{"formula": "rock-salt PuSb", "xc": "r2SCAN+rVV10", "interband contribution to ε2 at 0.5 eV": 24, "interband contribution to ε2 at 0.75 eV": 19, "interband contribution to ε2 at 1 eV": 14, "interband contribution to ε2 at 1.25 eV": 13, "interband contribution to ε2 at 1.5 eV": 13, "interband contribution to ε2 at 2 eV": 12}